Simulation summary

With r²SCAN, we obtain for a neutral C vacancy in Hf5NbC5 [C2/m] (C-rich) a formation energy E_f of 1.3 eV. Calculations on trigonal ZrMo₂O₈ [P-31c] with HSE yield an electronic part of the relative permittivity (εel) of 3.68, an index of refraction (n) of 1.92, a birefringence of 0.117, an electronic zero-frequency reflectivity R(0) of 0.099 and an electronic part of the polarisability (αel) of 19.0 Å³ per formula unit.